Simulation summary

With r2SCAN, we obtain for Sc4Mg3In (R-3m, no. 166) a conventional cell volume (hexagonal axes, Z = 3) of 547.7 Å³ and a volume per atom of 22.82 Å³.
Calculations on Hg2Mg4SeTe5 (P3m1) with r2SCAN yield a conventional cell volume of 399.5 Å³ and a number of atoms in the cell of 12.
Calculations on molybdenum(IV) sulfide (R-3m, no. 166) with rVV10 yield a conventional cell volume (hexagonal axes, Z = 3) of 166.0 Å³.
With HSE06, we obtain for Ga2B6N5P3 (P3m1, no. 156) a conventional cell volume (Z = 1) of 150.9 Å³.
Calculations on HgCd3As2Br2 (Pmma, no. 51) with r²SCAN+rVV10 yield a conventional cell volume (16 atoms) of 475.8 Å³ and a volume per atom of 29.74 Å³.
Calculations on InScAl2Sb4 (I-4, no. 82) with HSE06 yield a conventional cell volume (16 atoms) of 518.1 Å³ and a volume per atom of 32.38 Å³.
Calculations on wurtzite cadmium(II) sulfide (P6_3mc, no. 186) with LDA yield a conventional cell volume of 96.26 Å³ and a number of atoms in the cell of 4.
Calculations on Ag2CuSn (P2_1/m, no. 11) with PBEsol yield a conventional cell volume (Z = 2) of 134.2 Å³.
Calculations on LaInSe3 (Pnma, no. 62) with PET-OMat-S+D3(BJ) (machine-learned potential) yield a conventional cell volume of 521.3 Å³ and a number of atoms in the cell of 20.
With r2SCAN, we obtain for AuGaSe2 (P42/m) a conventional cell volume of 246.2 Å³, a number of atoms in the cell of 8 and a volume per atom of 30.78 Å³.
Calculations on hexagonal gallium(III) nitride with SevenNet-l3i5 (machine-learned potential) yield a conventional cell volume of 46.91 Å³, a number of formula units Z of 2 and a volume per atom of 11.73 Å³.
With r2SCAN, we obtain for Sr2AuIn3 (Cm, no. 8) a conventional cell volume (12 atoms) of 337.7 Å³.
With LDA, we obtain for In3GaTeS3 (Pm, no. 6) (remark: doubtful: it relaxed to a cell whose proportions differ from the given one's by over 8%) a conventional cell volume (8 atoms) of 188.4 Å³.
With PBEsol, we obtain for InGaSb2 (P3m1, no. 156) a conventional cell volume of 125.8 Å³ and a number of formula units Z of 1.
With PBE, we obtain for HgV2P4O14 (P-1) (remark: doubtful) a conventional cell volume of 271.7 Å³, a number of atoms in the cell of 21 and a volume per atom of 12.94 Å³.
Calculations on YCuW2O8 (P-1) with SevenNet-l3i5 (machine-learned potential) yield a conventional cell volume (12 atoms) of 163.5 Å³ and a volume per atom of 13.63 Å³.
With r2SCAN, we obtain for CuSn4 (Ccce, no. 68) a conventional cell volume of 479.4 Å³ and a number of atoms in the cell of 20.
Calculations on Cu4Se3Br (Pmn21) with r2SCAN yield a conventional cell volume of 335.0 Å³ and a number of atoms in the cell of 16.
With r²SCANh, we obtain for Cd2SnGeP4 (I-4, no. 82) a conventional cell volume (16 atoms) of 381.0 Å³.
Calculations on NiPtO3 (R-3, no. 148) with PBE yield a conventional cell volume (hexagonal axes) of 323.4 Å³ and a number of atoms in the cell of 30.
Calculations on oxygen (Cmcm, no. 63) with rVV10 yield a conventional cell volume (8 atoms) of 92.27 Å³.
Calculations on C6H8N2O4 (P2_1/c, no. 14) with r²SCAN+rVV10 yield a conventional cell volume of 372.4 Å³ and a number of atoms in the cell of 40.
With HSE06, we obtain for NiPtBi3 (P2_1/m, no. 11) a conventional cell volume (10 atoms) of 231.4 Å³.
Calculations on PtAsP (P2_13, no. 198) with r2SCAN yield a conventional cell volume (12 atoms) of 201.8 Å³.